Calculated properties

compound; symmetry; functional; result
Sr3AlAs3; Cmce; DFT-PBE; "cell volume V 1639 Å³; number of formula units Z 8"
AgF; F-43m; DFT-r2SCAN; cell volume (8 atoms) 153.1 Å³
ilmenite-type ZnSiO₃; No. 148; DFT-PBEsol; "volume of the unit cell (hexagonal axes) 271.0 Å³; number of formula units Z 6"
Sc₂NbB₆; No. 191; rSCAN; volume of the unit cell (Z = 1) 86.27 Å³
Ca₂HgZn₃O₆; No. 156; DFT-PBEsol; "unit cell volume 172.0 Å³; number of formula units Z 1"
IrNi₃SiGe; No. 187; rSCAN; unit-cell volume (Z = 1) 72.96 Å³
wurtzite-derived ZnSiN₂; -; DFT-PBEsol; "cell volume V 164.1 Å³; number of formula units Z 4; volume per atom 10.25 Å³"
BaSrC₂O₆; No. 6; DFT-PBEsol; "unit cell volume 142.8 Å³; number of formula units Z 1"